First-principles data

r2SCAN predicts that NpPt (space group Cmcm) has a magnitude of the Np spin magnetic moment with spin-orbit coupling of 3.43 μB. r2SCAN gives Na3Sc2PuS6 (space group C2/m) a magnitude of the Pu spin magnetic moment with spin-orbit coupling of 4.50 μB.